Simulation summary

With r²SCAN, we obtain for Al5As2PSe3 (space group Pmm2, orthorhombic) (300 K) a 100 × F_cubic/F_harmonic at classical thermal displacements of 16, a four-phonon percentage of the total scattering rate of heat-carrying phonons of 14 and a percentage contribution of tunneling to thermal conductivity of 1.